Simulation summary

When KLiZnS2 [I-4m2] is calculated with r2SCAN+rVV10, the heat of formation is -1.32 eV/atom. We ran r2SCAN meta-GGA on the (10-10) surface of PbTaS2 [P63/mmc] (ending in half a plane of Pb2S4 over Ta) and found that its surface energy γ is 1.04 J m-2. We ran r2SCAN+U+rVV10 on CsNiScBr6 [P312] and found that its ab-plane hole mass is 2.4 m_e and its hole mass parallel to the c-axis is 24 m_e. When GaCo₆Fe₅ [Immm] is calculated with r2SCAN meta-GGA, the net magnetic moment μ is 2.07 μB/atom. We ran HSE06 + SOC on p-type transport in Ba₅Nb₂O₁₁ [C2/c] and found that its thermopower at 900 K for a doping level of 1e+18 cm⁻³ is 726 μV/K, its thermopower at 900 K for a doping level of 1e+19 cm⁻³ is 528 μV/K, its thermopower at 900 K for a doping level of 1e+20 cm⁻³ is 328 μV/K and its thermopower at 900 K for a doping level of 1e+21 cm⁻³ is 122 μV/K. We ran r2SCAN meta-GGA on Hf6RhBi2 [P-62m] and found that its calculated bandgap is 0.00 eV. When Zr₆In₆Sc₃CTe₁₈ [Cm] (non-spin-polarized) is calculated with r2SCAN+rVV10, the calculated bandgap is 0.00 eV. We ran HSE06 hybrid DFT on Cd₂Mg₂TeSe₃ [C2] and found that its calculated minimum direct band gap is 2.39 eV and its bandgap calculated with spin–orbit coupling (SOC) is 2.22 eV. When AuCr(SO4)2 [C2/m] is calculated with r2SCAN+U, the ⟨q_Bader⟩(Au) is 0.65 e, the ⟨q_Bader⟩(Cr) is 2.04 e, the ⟨q_Bader⟩(S) is 4.13 e and the ⟨q_Bader⟩(O) is -1.37 e. We ran r2SCAN meta-GGA on Np₃DyCs₂O₁₂ [R3̄m] (remark: 4f levels left out) and found that its bandgap calculated with spin–orbit coupling (SOC) is 0.00 eV. We ran r2SCAN+rVV10 on Bi₂ZnBaCs₂ [Pmc2₁] and found that its average volume of cesium atoms by Bader partitioning is 41.1 Å3, its average volume of barium atoms by Bader partitioning is 31.0 Å3, its average volume of zinc atoms by Bader partitioning is 25.5 Å3 and its average volume of bismuth atoms by Bader partitioning is 54.8 Å3. We ran r2SCAN meta-GGA on PuS [R-3m] and found that its unscreened plasma frequency is 0.78 eV, its root-mean-square Fermi velocity is 1.16 ×10⁵ m/s, its ρ0 × λ is 114 ×10⁻¹⁶ Ω m², its ωp,min is 0.43 eV, its maximum plasma energy ħω_p is 0.91 eV and its ρ0λ along the best axis is 89.9 ×10⁻¹⁶ Ω m². We ran r2SCAN+rVV10 shifted to the HSE06 gap on NaBBr3 [P21/c] and found that its refractive index in the long-wavelength limit is 1.86, its high-frequency dielectric constant ε∞ is 3.44, its refractive index at 589 nm is 1.89, its Δn (long-wavelength limit) is 0.054, its birefringence at a wavelength of 589 nm is 0.058 and its Abbe coefficient is 35. When Sr2PdGa3Al4 [P-4m2] is calculated with r2SCAN meta-GGA, the bare intraband plasma frequency ħω_p is 4.44 eV, the minimum Drude plasma frequency over polarization directions is 2.72 eV, the lowest plasmon energy ħω_pl is 13.05 eV, the solar-weighted absorptance of an optically thick sample is 42 %, the T_vis of a 10 nm film is 17 % and the spectral extent of optical hyperbolicity is 0.00 eV. When CaSb₂O₄ [P4₂/mbc] is calculated with a learned potential, on slabs that it relaxed and DFT didn't, the ⟨γ⟩_Wulff (MLIP-relaxed slabs, not DFT-relaxed) is 0.51 J m-2, the relative area of the predominant {hkl} family on the equilibrium crystal shape (ECS), from MLIP-optimized slabs without DFT reoptimization is 56 %, the Wulff shape flatness (MLIP-relaxed slabs, no DFT relaxation) is 1, the elongation of the Wulff polyhedron based on surface slabs relaxed by a machine-learned force field instead of DFT is 1.45 and the ECS sphericity from MLFF-relaxed slabs without DFT relaxation is 0.89. We ran r2SCAN meta-GGA on SrPdO2 [Cmme] and found that its wavelength of the reflectance dip is 530 nm and its reflectance at the local minimum of the reflection spectrum is 16 %. We ran DFT (PBEsol) on Ti2Rh2CoCuAl2 [P-4m2] and found that its single-crystal elastic constant C44 is 107.7 GPa, its ν_VRH is 0.327, its longitudinal sound speed in the polycrystalline material is 6.214 km s⁻¹, its transverse elastic wave velocity in the polycrystal is 3.153 km s⁻¹ and its elastic-constant Debye temperature TD is 443.6 K. We ran r2SCAN meta-GGA on zinc metagermanate [Pnma] and found that its shear modulus is 117 GPa, its modulus of elasticity in tension is 302 GPa, its Poisson's ratio ν is 0.28, its crystal density is 6.67 g/cm³, its bulk modulus of elasticity is 232 GPa and its universal elastic anisotropy index is 0.04. When CoZr₂ [I4/mcm] is calculated with r2SCAN meta-GGA, the density of states at the Fermi level is 0.85 per eV per atom. When HfMgN₂ [R3̄m] is calculated with r2SCAN + SOC, the undoped Seebeck coefficient at 900 K in the density-of-states scattering model is -732 μV/K. When Ti₃Dy₂Si₄ [P4₁2₁2] is calculated with r2SCAN meta-GGA, the Dy 5d PDOS at EF (states/eV/Dy atom) is 0.60, the Ti 3d PDOS at EF (states/eV/Ti atom) is 1.17 and the Si 3p PDOS at EF (states/eV/Si atom) is 0.11. We ran DFT (PBEsol) on Au₂YMg [P6₃/mmc] and found that its heat of formation is -0.79 eV/atom. We ran r2SCAN + SOC on holes in K2Mg(NH2)4 [P21/c] (remark: The holes are so heavy that they may hop rather than move in bands, which the calculation assumes) and found that its peak relaxation-time-normalized power factor at 300 K is 8.5 ×10¹⁰ W/(m K² s), its peak relaxation-time-normalized power factor at 600 K is 7.1 ×10¹⁰ W/(m K² s) and its peak relaxation-time-normalized power factor at 900 K is 5.8 ×10¹⁰ W/(m K² s). We ran HSE06 hybrid DFT on In₃AsS₃ [Cm] (+4.5% strain applied along the [001] axis) (remark: without LO-TO splitting) and found that its highest phonon wavenumber at q = 0 (without LO–TO splitting) is 350 cm-1. We ran r2SCAN meta-GGA on RhSr₈Si₂O₁₄ [C2] and found that its hull distance is 1 meV atom⁻¹, its cohesive energy is 5.71 eV/atom and its crystal density is 4.95 g/cm³. When KHg2AlBr4 [P1] is calculated with r2SCAN meta-GGA, the r2SCAN band gap before spin-orbit correction is 2.29 eV. We ran Boltzmann equation in r2SCAN, with Pb's mass set to 118.7 on PbBe₂SiP₄ [I4̄] (temperature: 300, mass of: Pb, mass: 118.7) and found that its wave-like tunneling fraction of the lattice thermal conductivity at 300 K from the Boltzmann transport equation in r2SCAN with the mass of one element altered is 0.29 %, its relative weight of four-phonon processes in the scattering of heat-conducting phonons at 300 K after changing the mass of one atomic species (r2SCAN Boltzmann transport) is 5.6 %, its Λ50 at 300 K (phonon BTE, r2SCAN, mass of one element changed) is 370.3 nm, its a-axis lattice thermal conductivity κ_lat at 300 K with mass substitution on one element (r2SCAN, phonon BTE) is 37.04 W/(m·K), its b-axis lattice thermal conductivity at 300 K (BTE, r2SCAN) with the atomic mass of one element changed is 37.04 W/(m·K) and its c-axis lattice thermal conductivity at 300 K from the Boltzmann transport equation in r2SCAN with the atomic mass of one element altered is 28.61 W/(m·K). When Al₂Zn₂ScLa [P3̄m1] is calculated with r2SCAN meta-GGA, the ε1 at 633 nm is 0.56 and the ε2 at 633 nm is 21. We ran HSE06 hybrid DFT on Cd₁₉Hg₂₀Au₈Pd₁₄S₁₄ [P4̄m2] and found that its calculated bandgap is 0.00 eV. We ran r2SCAN meta-GGA on NiY₃Si₃ [C2/m] and found that its elastic tensor component C46 is 7.2 GPa. We ran r2SCAN meta-GGA on Sr2Au4Sn3Bi [P-4m2] and found that its 400–700 nm absorption cross section per volume of a sphere in water in the small-particle limit is 20 μm²/μm³ and its 700–1350 nm absorption cross section per volume of a sphere in water in the small-particle limit is 6.7 μm²/μm³. We ran r2SCAN meta-GGA on AuNi₃La₄ [Pmm2] and found that its shortest Ni–Ni bond length is 2.73 Å, its first-neighbor distance r(La–Ni) is 2.82 Å and its first-neighbor distance r(Ni–Au) is 2.84 Å.